Crystal  Space group  System  Method  Remark  Result
AuIn  P6₃/mmc  -  WC  -  softest optical mode frequency at q = 0 (negative if unstable) 68.68 cm-1
Ta₃Ru₄Al  Cmmm  -  SevenNet-0 (machine-learned potential)  -  softest optical mode frequency at q = 0 (negative if unstable) 61.93 cm-1
HfZr₂  P6/mmm  -1.5% biaxial strain in the (0001) plane, other dimensions held  HSE  -  softest optical mode frequency at q = 0 (negative if unstable) 118.3 cm-1
MgZnO2  Cmmm  at 3 GPa  GGA-PBEsol  doubtful: the pseudopotential, basis or grid may have caused an error  softest optical mode frequency at q = 0 (negative if unstable) 59.24 cm-1
Co₂NiAl  P4/mmm  at 12 GPa  HSE  -  softest optical mode frequency at q = 0 (negative if unstable) 187.8 cm-1
K3O4F  I4/mmm  -  HSEsol  -  softest optical mode frequency at q = 0 (negative if unstable) -99.98 cm-1
Fe₆Si  R3̄m  -  GGA-PBEsol  -  softest optical mode frequency at q = 0 (negative if unstable) 183.1 cm-1
2H-VTe2  P63/mmc  -  DFT-LDA  -  softest optical mode frequency at q = 0 (negative if unstable) 23.70 cm-1
ScGaAlN₃  P6₃mc  -  PET-MAD-S 1.6 (machine-learned potential)  -  softest optical mode frequency at q = 0 (negative if unstable) 62.82 cm-1; orientation-averaged phonon thermal conductivity at 300 K 61.54 W/m·K; lattice contribution to the thermal conductivity normal to the c axis at 300 K 74.22 W/m·K; lattice contribution to the c-axis thermal conductivity at 300 K 36.17 W/m·K; direction-averaged lattice contribution to the thermal conductivity at 300 K with every element isotopically pure 63.17 W/m·K
Ag₂Cu  I4/mmm  -  HSE12s  -  softest optical mode frequency at q = 0 (negative if unstable) 86.89 cm-1
TaW₂Rh  Fm3̄m  -  PET-OMat-S (machine-learned potential)  -  softest optical mode frequency at q = 0 (negative if unstable) 77.93 cm-1
PdRu7Si4  I-42m  on the lattice of PdPt7Si4  r²SCAN  -  softest optical mode frequency at q = 0 (negative if unstable) 104.4 cm-1
antiferroelectric KCN  -  -  r²SCAN  -  softest optical mode frequency at q = 0 (negative if unstable) 52.90 cm-1
CsLiTeO₄  F4̄3m  -  r²SCAN  -  softest optical mode frequency at q = 0 (negative if unstable) -97.81 cm-1; average ε_∞ 2.369; isotropically averaged refractive index n(λ → ∞) 1.539; birefringence n_∥ − n_⊥ relative to the optic axis 0.000
B₄N₂PAs  R3m  -  GGA-PBEsol  -  softest optical mode frequency at q = 0 (negative if unstable) 151.7 cm-1
Ti3TaNi2  Fmm2  -  GGA-PBEsol  -  softest optical mode frequency at q = 0 (negative if unstable) 118.7 cm-1; electron-phonon coupling strength λ 0.632; electronic mean free path at T = 300 K 1.784 nm
MgNbOsGa  F-43m  -  PET-MAD-S 1.6+D3(BJ) (machine-learned potential)  -  softest optical mode frequency at q = 0 (negative if unstable) 161.0 cm-1
Na3H2F  Immm  at 1.5 GPa  MACE-MPA-0 (machine-learned potential)  -  softest optical mode frequency at q = 0 (negative if unstable) 135.2 cm-1
ScPdSi  P6₃/mmc  -  GGA-PBEsol  -  softest optical mode frequency at q = 0 (negative if unstable) -69.10 cm-1
MgCd3S2Te2  Pm  -  GGA-PBEsol  -  softest optical mode frequency at q = 0 (negative if unstable) 27.87 cm-1
NaAlSbH  P6₃mc  -  CAM-B3LYP  -  softest optical mode frequency at q = 0 (negative if unstable) 37.29 cm-1
Ca₂SrCl₆  P6̄2m  -  HSE  -  softest optical mode frequency at q = 0 (negative if unstable) -85.46 cm-1
Ga₃Al₃B₂Sb₈  R3m  -  PET-MAD-S 1.6 (machine-learned potential)  -  softest optical mode frequency at q = 0 (negative if unstable) 26.33 cm-1
Hf2Se3Te  Cm  at 4 GPa  r2SCAN+D3(BJ)  -  softest optical mode frequency at q = 0 (negative if unstable) 61.52 cm-1